- lutetium cobalt silicide (LuCoSi) (space group P4/nmm), (0 0 1) face: r2SCAN (remark: on (001), next to Lu, at a higher saddle than the lowest, with the bond at 1.19 Å) energy of the N2 dissociation transition state with the r2SCAN functional -0.20 eV